{"compound": "Bi2RuFeO6", "space_group": "No. 146", "method": "PBE", "unit cell volume (hexagonal axes) [Å³]": 384.9, "number of atoms in the cell": 30}
{"compound": "Ba2TiSnO6", "space_group": "No. 225", "method": "PBEsol", "cell volume [Å³]": 532.1, "number of atoms in the cell": 40}
{"compound": "2H-SnS2", "space_group": "P-3m1", "method": "r2SCAN+D3(BJ)", "volume of the unit cell [Å³]": 68.91, "number of atoms in the cell": 3}
{"compound": "CdHg3S2TeSe", "space_group": "Imm2", "method": "N12", "cell volume [Å³]": 920.5, "number of formula units Z": 4, "volume per atom [Å³]": 28.77}
{"compound": "Zn2SSe", "space_group": "P-6m2", "method": "PBE", "cell volume V [Å³]": 72.38, "number of formula units Z": 1}
{"compound": "FrAsTeO6", "space_group": "P312", "method": "r2SCAN", "volume of the conventional unit cell (9 atoms) [Å³]": 154.7}
{"compound": "BiZr4Te3", "space_group": "Pmmn", "method": "r2SCAN+D4", "cell volume V (16 atoms) [Å³]": 418.2}
{"compound": "W2Si3C5", "space_group": "No. 119", "method": "r2SCAN", "unit-cell volume (Z = 2) [Å³]": 228.5, "volume per atom [Å³]": 11.42}
{"compound": "CaP2", "space_group": "No. 11", "method": "optB88-vdW", "cell volume V [Å³]": 123.6, "number of atoms in the cell": 6}
{"compound": "Y3PdZn2", "space_group": "No. 123", "method": "r2SCAN+SOC", "cell volume V (6 atoms) [Å³]": 132.9, "volume per atom [Å³]": 22.16}
{"compound": "Ga3AlSb4", "space_group": "No. 8", "method": "MACE-MPA-0 (machine-learned potential)", "unit cell volume [Å³]": 477.2, "number of formula units Z": 2}
{"compound": "SrCaTiGeO6", "space_group": "R3", "method": "r2SCAN", "unit-cell volume (hexagonal axes, 30 atoms) [Å³]": 333.9, "volume per atom [Å³]": 11.13}